YAs–GaN(0001) interface
functional: DFT (r2SCAN)
interfacial energy per unit area (γ_int): 1.53 J m⁻²

Ta3Au–BP(110) interface
functional: DFT (r2SCAN)
interfacial energy per unit area (γ_int): 0.68 J m⁻²

Sc5Sn3–SiGe(001) interface
functional: DFT (r2SCAN)
interfacial energy per unit area (γ_int): -0.13 J m⁻²

GdB6–ZnO(0001) interface
functional: DFT (r2SCAN)
interfacial energy per unit area (γ_int): -2.59 J m⁻²

TiRh3–InGaP2(110) interface
functional: DFT (r2SCAN)
interfacial energy per unit area (γ_int): 0.03 J m⁻²

MnSi–ZnO(0001) interface
functional: DFT (r2SCAN)
interfacial energy per unit area (γ_int): 1.89 J m⁻²

HfW2–SiGe(110) interface
functional: DFT (r2SCAN)
interfacial energy per unit area (γ_int): 0.39 J m⁻²

ScB12–AlGaN2(000-1) interface
functional: DFT (r2SCAN)
interfacial energy per unit area (γ_int): 0.47 J m⁻²

TiGe2–Si(001) interface
functional: DFT (r2SCAN)
interfacial energy per unit area (γ_int): 1.01 J m⁻²

VSi2–AlAs(001) interface
functional: DFT (r2SCAN)
interfacial energy per unit area (γ_int): 1.95 J m⁻²

Mo2C–c-BN(001) interface
functional: DFT (r2SCAN)
interfacial energy per unit area (γ_int): 4.67 J m⁻²

ZrNi3–AlP(001) interface
functional: DFT (r2SCAN)
interfacial energy per unit area (γ_int): 0.88 J m⁻²

PdH–c-BN(110) interface
functional: DFT (r2SCAN)
interfacial energy per unit area (γ_int): 1.25 J m⁻²

NbRh–3C-SiC(110) interface
functional: DFT (r2SCAN)
interfacial energy per unit area (γ_int): 1.56 J m⁻²

Pd5B2–N-terminated diamond(111) interface
functional: DFT (r2SCAN)
interfacial energy per unit area (γ_int): 4.41 J m⁻²

Au2Ga on InGaAs2(001)
functional: DFT (r2SCAN)
interfacial energy per unit area (γ_int): 0.27 J m⁻²

Rh2Ge–CdZnTe2(001) interface
functional: DFT (r2SCAN)
interfacial energy per unit area (γ_int): 1.05 J m⁻²

ReB2–ZnO(000-1) interface
functional: DFT (r2SCAN)
interfacial energy per unit area (γ_int): 2.76 J m⁻²

Au3In on 4H-SiC(0001)
functional: DFT (r2SCAN)
interfacial energy per unit area (γ_int): 1.41 J m⁻²

Dy–GaAs(110) interface
functional: DFT (r2SCAN)
interfacial energy per unit area (γ_int): -5.00 J m⁻²

HfSn–AlAs(001) interface
functional: DFT (r2SCAN)
interfacial energy per unit area (γ_int): 0.59 J m⁻²

Sn–Ga2AsSb(001) interface
functional: DFT (r2SCAN)
interfacial energy per unit area (γ_int): 0.435 J m⁻²

LaRu2 on GaN(000-1)
functional: DFT (r2SCAN)
interfacial energy per unit area (γ_int): 0.05 J m⁻²

CuAl on InP(110)
functional: DFT (r2SCAN)
interfacial energy per unit area (γ_int): 0.99 J m⁻²

WIr3–AlSb(001) interface
functional: DFT (r2SCAN)
interfacial energy per unit area (γ_int): 0.73 J m⁻²

PdSn on F-terminated diamond(110)
functional: DFT (r2SCAN)
interfacial energy per unit area (γ_int): -3.77 J m⁻²

NiGa–ZnO(0001) interface
functional: DFT (r2SCAN)
interfacial energy per unit area (γ_int): 1.12 J m⁻²

RuO2–Si(111) interface
functional: DFT (r2SCAN)
interfacial energy per unit area (γ_int): -5.35 J m⁻²

MoSi2–O-terminated diamond(110) interface
functional: DFT (r2SCAN)
interfacial energy per unit area (γ_int): -2.28 J m⁻²

RhSi on Si(111), with segregated C
functional: DFT (r2SCAN)
interfacial energy per unit area (γ_int): 1.22 J m⁻²

NbB–CdZnTe2(001) interface
functional: DFT (r2SCAN)
interfacial energy per unit area (γ_int): 1.53 J m⁻²

Zr2Ga on 6H-SiC(0001)
functional: DFT (r2SCAN)
interfacial energy per unit area (γ_int): 1.13 J m⁻²